Calculated properties

At the DFT-r2SCAN level, monoclinic Ag3PdSc3O8 (C2/m) shows a maximum polar-mode LO frequency ω_LO of 644 cm^-1.
At the HSE06 with spin–orbit coupling level, monoclinic La2PdS3 (C2/c) shows an undoped Seebeck coefficient α at 900 K (scattering rate ∝ DOS) of -900 μV/K.
At the DFT-HSE06 level, As replacing Si in alpha-quartz SiO2 (P3221) shows a total magnetic moment in charge state +1 of 0 μB and a total magnetic moment in charge state -1 of 0 μB.
At the DFT-HSE06 level, hexagonal LiSrP (P-6m2) ((11-20) in-plane biaxial strain of -2.4%) shows a minimum optical phonon frequency ω_min at the Γ point (imaginary modes negative) of 149.8 cm^-1.
At the DFT-HSE06 level, monoclinic C18H14Cl2CoN2 (P2/c) shows a theoretical direct band gap of 3.61 eV.
At the DFT-HSE06 level, Se replacing N in amorphous Si0.4N0.4O0.2 (remark: this method failed its lab check in oxides; a learned potential made the glass; often metastable; the carrier often lies away from the defect) shows a σ of ε(+2/+1) − E_VBM over sites of 0.63 eV.
According to DFT-r2SCAN, rhombohedral RhIr2Pt (R3m) has an unscreened plasma frequency of 8.03 eV, a root-mean-square Fermi velocity of 5.57 ×10⁵ m/s, a bulk resistivity × electron mean free path of 4.69 ×10⁻¹⁶ Ω m², an ω_p,min of 7.02 eV, an ω_p,max of 8.49 eV and a resistivity × MFP along the best axis of 4.17 ×10⁻¹⁶ Ω m².
According to DFT-r2SCAN, triclinic Ag2RhV2S6 (P-1) has a principal component of the electric field gradient at the silver site of -20.8 ×10²¹ V/m², an electric field gradient asymmetry η at the silver nucleus of 0.04, a principal component of the electric field gradient at the rhodium site of -7.62 ×10²¹ V/m², an electric field gradient asymmetry η at the rhodium nucleus of 0.75, a principal component of the electric field gradient at the vanadium site of 4.11 ×10²¹ V/m² and an electric field gradient asymmetry η at the vanadium nucleus of 0.42.
According to PET-OMAD-S (machine-learned potential), rhombohedral Cd3MgS2Te2 (R3m) has a minimum optical phonon frequency ω_min at the Γ point (imaginary modes negative) of 22.71 cm^-1.
At the dielectric-dependent PBE0 level, the monolayer MoS2/a-Ga2Zn2O5 interface (remark: a learned potential made the glass; this method failed its lab check) shows a theoretical band-gap energy of the gate insulator of 3.858 eV.
At the r2SCAN+rVV10 level, monoclinic Ra6Te5S (C2/m) shows an average Bader charge of Ra of 1.45 e, an average Bader charge of Te of -1.44 e and an average Bader charge of S of -1.52 e.
According to DFT-r2SCAN, tetragonal TaPd4Zn5 (P4/mmm) has a theoretical energy gap including spin-orbit interaction of 0.00 eV.